{"formula": "ScBC", "sg": "P6_3/mmc", "xc": "r2SCAN", "magnetic moment per formula unit [μB]": 0.00}
{"formula": "HfMn2Se4", "sg": "P4_122", "xc": "r²SCAN+rVV10", "magnetic moment per formula unit [μB]": 0.00}
{"formula": "BeSnP2", "sg": "I-42d", "xc": "r2SCAN", "magnetic moment per formula unit [μB]": 0.00}
{"formula": "MgCs2Ge4", "sg": "Fddd", "xc": "r2SCAN", "magnetic moment per formula unit [μB]": 0.00}